First-principles data

At the r2SCAN level, copper arsenide (CuAs2) (space group C2/c) shows a total magnetic moment per formula unit of 0.00 μB.
At the r2SCAN level, Mn2Pt3 (space group I4/mmm) (remark: not the ground state) shows a total magnetic moment of 9.12 μB per formula unit.
According to r2SCAN, the Nb-Mo-Mn compound Nb3MoMn8 (space group P1) has a total moment μ_tot of 0.00 μB per formula unit.
At the HSEsol level, FeSe (space group Fm-3m) (remark: not the ground state) shows a total magnetic moment of 4.00 μB/formula unit.
According to r2SCAN, post-perovskite NaCoF3 has a total magnetic moment of 0.00 μB per formula unit.
At the r2SCANh level, Ti2ON2 (space group Ibca) shows a total magnetic moment per formula unit of 0.00 μB.
According to r2SCAN+rVV10, potassium scandium plutonium telluride (K2ScPuTe4) (space group P2/m) has a magnetic moment per formula unit of 0.00 μB.
According to r2SCAN, the Sc-Hf-Fe-Ni compound ScHfFeNi (space group P4mm) has a total spin moment of 0.00 μB per formula unit.
At the r2SCAN level, magnesium niobium oxide (MgNbO3) (space group P-1) shows a magnetic moment of 0.00 μB per formula unit.
According to BLYP, elpasolite Rb2NaFeF6 (remark: other calculations of this phase find no net moment) has a magnetic moment per formula unit of 5.0 μB.
At the HISS level, InNiO3 (space group R3c) shows a total magnetic moment per formula unit of 1.0 μB.
At the r2SCAN+rVV10 level, barium cadmium oxide (Ba2CdO3) (space group Immm) shows a magnetic moment of 0.00 μB/formula unit.
According to r2SCAN+rVV10, SnGeAs2 (space group R3m) has a magnetic moment per formula unit of 0.00 μB.
At the r2SCAN+D4 level, copper metasilicate (CuSiO3) (space group Pmma) shows a net moment per formula unit of 0.00 μB.
At the PBEsol level, the Ba-Nd-Ag compound Ba2NdAg2 (space group P4/mbm) (remark: 4f moments left out) shows a net magnetic moment of 0.00 μB/formula unit.
At the r2SCAN level, RuIrZn2 (space group P4/mmm) shows a total spin moment per formula unit of 2.06 μB.